Computed values

Ag4Ca2Ge3Sc (No. 115) by SCAN+rVV10 → volume of the unit cell 205.2 Å³, number of formula units Z 1
NbP2Ta (No. 7) by GGA-PBEsol → volume of the unit cell 124.2 Å³, number of atoms in the cell 8